According to DFT-r2SCAN, CsBiIn2Br6 (R3) has a cell volume V (hexagonal axes) of 1261 Å³ and a number of atoms in the cell of 30.
At the DFT-r2SCAN level, Li₃BrI₂ (No. 44) shows a conventional cell volume (Z = 2) of 361.5 Å³.
According to DFT-r2SCAN, Na₂Si₂O₃Se₂ (No. 150) has a cell volume V of 192.9 Å³ and a number of atoms in the cell of 9.
According to DFT-PBEsol, Fe₁₄CoGa (No. 65) has a unit cell volume (Z = 2) of 354.6 Å³.
According to r2SCAN+U, SmUO₄ (No. 166) has a volume of the conventional unit cell (hexagonal axes) of 239.6 Å³ and a number of atoms in the cell of 18.
At the r2SCAN+U level, NiCr15O24 (R3) shows a cell volume V (hexagonal axes) of 1162 Å³, a number of formula units Z of 3 and a volume per atom of 9.680 Å³.
At the DFT-PBEsol level, Ge₂ClF₅ (No. 107) shows a conventional cell volume of 291.7 Å³ and a number of atoms in the cell of 16.
At the DFT-r2SCAN level, Na₂Ga₂GeS₆ (No. 43) shows a unit cell volume of 2089 Å³ and a number of formula units Z of 8.
At the DFT-r2SCAN level, Ba₈Al (No. 139) shows a volume of the unit cell of 1051 Å³ and a number of formula units Z of 2.
At the DFT-r2SCAN level, LiMn₂O₃(OH)₃ (No. 8) shows a conventional cell volume of 196.1 Å³, a number of formula units Z of 2 and a volume per atom of 8.170 Å³.
At the DFT-r2SCAN level, Pb₄CuSe₂Te₃ (No. 107) shows a cell volume V of 601.4 Å³ and a number of atoms in the cell of 20.
At the TM level, TaNb3TiN5 (P3m1) shows a unit cell volume of 106.0 Å³, a number of formula units Z of 1 and a volume per atom of 10.60 Å³.
At the DFT (LDA) level, CdHg5Te6 (C2) shows a unit cell volume (Z = 2) of 687.8 Å³ and a volume per atom of 28.66 Å³.
According to SevenNet-l3i5+D3(BJ) (machine-learned potential), C₁₀H₁₅N₃O₈ (No. 1) has a unit cell volume of 307.5 Å³, a number of atoms in the cell of 36 and a volume per atom of 8.541 Å³.
At the DFT-r2SCAN level, SrCa₈Mg₂ (No. 12) shows a volume of the unit cell (22 atoms) of 909.9 Å³.
At the DFT-HSE06 level, Al₂InB₃P₃Sb₃ (No. 157) shows a unit cell volume (Z = 1) of 240.4 Å³.
According to r2SCAN+rVV10, digallium pentatelluride (No. 87) has a cell volume of 439.6 Å³, a number of formula units Z of 2 and a volume per atom of 31.40 Å³.
According to PET-OMAD-S (machine-learned potential), GaSn (No. 119) has a cell volume (Z = 2) of 90.10 Å³.
At the DFT-r2SCAN level, cubic UNi₂Sn shows a unit-cell volume (Z = 4) of 272.8 Å³.
According to DFT-PBE, Cd4SeS3 (P-43m) has a volume of the unit cell (8 atoms) of 215.9 Å³ and a volume per atom of 26.98 Å³.
According to DFT-PBEsol, CaNb₂Pt₂ (No. 139) has a volume of the conventional unit cell (Z = 2) of 202.4 Å³ and a volume per atom of 20.24 Å³.
At the r2SCAN+rVV10+SOC level, Ti₃In (No. 123) shows a unit-cell volume of 71.80 Å³ and a number of atoms in the cell of 4.
At the DFT-r2SCAN level, VAuGa (No. 11) shows a conventional cell volume of 93.78 Å³, a number of atoms in the cell of 6 and a volume per atom of 15.63 Å³.
According to DFT-PBEsol, Zr₆RePd₂ (No. 189) has a conventional cell volume (Z = 1) of 176.6 Å³.